TiSi$_{2}$(010) [Cmcm] on top of FeS$_{2}$(100) [Pa$\bar{3}$] | r2SCAN+rVV10 | closest atomic contact across the interface: 2.33 Å | interface dipole (ID): -0.42 eV
MgFeGe$_{2}$O$_{6}$ (space group C2/c), temperature: 300 K | r2SCAN+U | cubic force at classical thermal amplitudes (% of harmonic): 15 | percent of heat-carrying phonon scattering due to four-phonon processes: 4 | coherences' conductivity κ$_{C}$ as a percentage of total lattice thermal conductivity: 4
Bi$_{2}$ScS$_{4}$Cl (space group C2/m), at a pressure of 1.5 GPa | PBEsol | computed E$_{gap}$: 1.56 eV
BaMgSe2 (space group Pnma) | r2SCAN+rVV10 | a-axis hole mass m$_{h}$,a: 0.23 m₀ | hole effective mass along [010]: 2.3 m₀ | hole effective mass along the c axis: 23 m₀
α-boron suboxide | r2SCAN | average atomic basin volume of boron from Bader analysis: 6.6 Å³ | average atomic basin volume of oxygen from Bader analysis: 11.5 Å³
Ni2Cu5Ga (space group Pbam) | r2SCAN | imaginary dielectric function ε$_{2}$ (interband only) at 0.5 eV: 107 | imaginary dielectric function ε$_{2}$ (interband only) at 0.75 eV: 93 | imaginary dielectric function ε$_{2}$ (interband only) at 1 eV: 48 | imaginary dielectric function ε$_{2}$ (interband only) at 1.25 eV: 30 | imaginary dielectric function ε$_{2}$ (interband only) at 1.5 eV: 25 | imaginary dielectric function ε$_{2}$ (interband only) at 2 eV: 17
AgGeSiP3 (space group Cm), at 300 K | r2SCAN | frequency below which phonons contribute 50% of κ$_{L}$: 39 cm⁻¹ | frequency below which phonons contribute 90% of κ$_{L}$: 133 cm⁻¹
IrSiS (space group P2$_{1}$/c) | r2SCAN + SOC (remark: The undoped crystal's own electrons and holes change the coefficient by 10 μV/K or more up to 10¹⁸ per cm³ at 900 K, and the second set's often at heavier doping and lower temperature too. Those values hang on the gap, and on giving electrons and holes the same relaxation time. r2SCAN usually makes a gap too narrow. HSE06 gives these bands a gap of 1.75 eV) | undoped electrical conductivity over relaxation time along the best-conducting direction at 600 K: 8.2e-05 ×10¹⁸ per Ω m s | undoped electrical conductivity over relaxation time along the best-conducting direction at 900 K: 0.0096 ×10¹⁸ per Ω m s | undoped σ/τ along the second-best conducting axis at 600 K: 6.6e-05 ×10¹⁸ per Ω m s | undoped σ/τ along the second-best conducting axis at 900 K: 0.0066 ×10¹⁸ per Ω m s | σ$_{3}$/τ (undoped, 600 K): 6e-05 ×10¹⁸ per Ω m s | σ$_{3}$/τ (undoped, 900 K): 0.0058 ×10¹⁸ per Ω m s
CaAsO2I (space group P21/m) | r2SCAN | energy separation between the two highest valence bands: 0.00 eV
CaAu$_{2}$Si$_{2}$ (space group I4/mmm) | PBEsol + SOC | root-mean-square Fermi velocity: 0.88 ×10⁶ m/s | ω$_{log}$: 12 meV | Allen–Dynes root-mean-square phonon frequency ω$_{2}$: 20 meV | λ⟨ω²⟩: 160 meV² | phonon energy at 50% of the integrated e-ph coupling strength λ: 8.2 meV | maximum phonon energy: 56 meV
YPdCuSn (space group F$\bar{4}$3m) | r2SCAN | real part ε$_{1}$ of the complex permittivity for 633 nm light: -8.7 | Im(ε) at 633 nm: 26
La$_{2}$MgCu$_{4}$Zn$_{3}$ (space group P$\bar{4}$m2) | r2SCAN | imaginary dielectric function ε$_{2}$ (interband only) at 3 eV: 6.3 | imaginary dielectric function ε$_{2}$ (interband only) at 5 eV: 5.2
SnSi5C3Ge3 (space group Pmm2) | r2SCAN | length of lattice vector a: 3.555 Å | unit-cell edge length b: 3.560 Å | unit-cell edge length c: 15.39 Å
Pb$_{4}$GeSe$_{2}$Te$_{3}$ (space group R3m) | PET-OMat-S (machine-learned potential) | frequency of the lowest Γ-point optical mode (negative values denote imaginary frequencies): 11.45 cm⁻¹
KSbO3-type Bi$_{3}$Ru$_{3}$O$_{11}$ | r2SCAN | Ru–O nearest-neighbor distance: 1.96 Å | Bi–O nearest-neighbor distance: 2.24 Å
BiGa$_{2}$OF$_{7}$ (space group Imm2), hole-type charge carriers | HSE06 + SOC | largest ratio of power factor to scattering time at 300 K: 32 ×10¹⁰ W/(m K² s) | largest ratio of power factor to scattering time at 600 K: 50 ×10¹⁰ W/(m K² s) | largest ratio of power factor to scattering time at 900 K: 57 ×10¹⁰ W/(m K² s)